Calculated properties

## SnS2/BiOI heterobilayer
r2SCAN+rVV10 with HSE06 band edges results
electron barrier from the lower sheet into the upper: -0.137 eV